| Formula | Symmetry | System | Theory | Antiferromagnetic ordering temperature T_N from linear-response exchange parameters [K] |
|---|---|---|---|---|
| La2CuPtO6 | P21/m | - | r2SCAN linear response, Monte Carlo | 245 |
| KSr2GdTe4 | I4/mmm | transition: Néel | the spins' linear response (PBE+U, then classical Monte Carlo) | 6 |